Simulation summary

compound, space group, case, measured, functional, remark, result
BaAsS3, Pna21, -, -, r2SCAN+rVV10, -, occupied S 3p band center relative to the Fermi level -2.27 eV
Sr2IrPt3Sn4, P-4m2, -, -, r²SCAN, -, CIELAB lightness L* 82; colour parameter a* -2; CIE b* 15; C*_ab 15
RbPbMoO₅, "C2/c, monoclinic", -, -, r²SCAN, -, volume-normalized absorption cross section of a small nanosphere in water (400–700 nm) 4.1 μm²/μm³; volume-normalized absorption cross section of a small nanosphere in water (700–1350 nm) 18 μm²/μm³
GaCl₂I, "C2/m, monoclinic", -, -, r2SCAN+D3(BJ), -, min. optical phonon freq. at Γ (imag. as negative) 36.15 cm⁻¹
B₂CS, "I-42d, tetragonal", "missing B atom, growth conditions most conducive to defect formation", -, r2SCAN with HSE06 band edges, -, E_form at the VBM (q = -3) 9.15 eV
ZnGa₂GeN₄, "I-42m, tetragonal", temperature: 300, -, Boltzmann equation in r2SCAN, -, "κ_l,avg at T = 300 K (r²SCAN) 88.5 W/mK; smallest eigenvalue of the κ_L tensor at 300 K (r2SCAN-BTE) 86.88 W/mK; κ_L,max/κ_L,min at 300 K (r2SCAN, BTE) 1.06; ⟨Γ/ω⟩ (phonon BTE, r2SCAN, 300 K) 0.40 %; fractional contribution of intermode tunnelling to κ_ph at T = 300 K from the phonon Boltzmann equation in r2SCAN 0.00 %"
Ag₂ZnSiO₄, "I-4, tetragonal", negative charge carriers (e⁻), -, HSE06 + spin-orbit coupling, -, maximum power factor divided by relaxation time at 300 K 2.5 ×10¹⁰ W/(m K² s); maximum power factor divided by relaxation time at 600 K 6.9 ×10¹⁰ W/(m K² s); maximum power factor divided by relaxation time at 900 K 12 ×10¹⁰ W/(m K² s)
bilayer La2I5, -, -, -, r2SCAN+rVV10, this method failed a lab check: normal stiffness, normal stiffness per unit area 36.1 GPa/nm
monoclinic Ag₂SiS₃(10-1)/hexagonal ScAl₃C₃(0001), -, -, -, r2SCAN+rVV10, -, separation work 1.14 J/m^2; shortest distance across the interface 2.33 angstrom
LiCuGaAlS₄, "I-4, tetragonal", P-on-S substitution, -, r2SCAN+rVV10, -, width of the acceptor-related luminescence band at room temperature 0.31 eV; HR factor of the defect 6.7
cubic potassium hexafluorosilicate, -, -, -, r²SCAN, -, K-site V_zz 0.00 ×10²¹ V/m²; Si-site V_zz 0.00 ×10²¹ V/m²; F-site V_zz 10.6 ×10²¹ V/m²; electric field gradient asymmetry η at the fluorine nucleus 0.00
Y3In2N5, Immm, -, -, GGA-PBEsol, doubtful, direction-averaged optical dielectric constant 10.29; n_∞ (orientational average) 3.208
TiBr3, P-1, -, -, r2SCAN+U+rVV10 shifted to the HSE06 gap, -, calculated optical absorption onset relative to E_g 0.05 eV; direct absorption onset at α = 10 μm⁻¹ 3.64 eV; direct contribution to the absorption coefficient at 589 nm 0.00 per μm; maximum theoretical PV efficiency for a 0.5-micrometer-thick absorber (direct absorption only) 12.2 %
MgCoNi₃O₈, "R-3m, rhombohedral", "(11-20) plane strained biaxially by +3%, remaining dimensions unchanged", -, HSE06, -, average in-plane stress (tensile positive) 6.818 GPa
SrTeSe₂, "Pm, monoclinic", -, -, HSE06 + spin-orbit coupling, -, "intrinsic σ/τ along the most conductive axis at 600 K 0.0026 ×10¹⁸ per Ω m s; intrinsic σ/τ along the most conductive axis at 900 K 0.070 ×10¹⁸ per Ω m s; undoped σ/τ along the second-best conducting axis at 600 K 0.0020 ×10¹⁸ per Ω m s; undoped σ/τ along the second-best conducting axis at 900 K 0.048 ×10¹⁸ per Ω m s; σ_3/τ (undoped, 600 K) 0.00056 ×10¹⁸ per Ω m s; σ_3/τ (undoped, 900 K) 0.013 ×10¹⁸ per Ω m s"
fcc gallium, -, nonmagnetic calculation, "Ga (Cmce): density = 5.9 g/cm³ (298 K, rounded value), cohesive energy = 277 kJ/mol (heat of sublimation)", r²SCAN, -, crystallographic density D_x 6.47 g/cm^3; cohesive energy per atom 2.70 eV atom⁻¹; D(E_F) 0.40 per eV per atom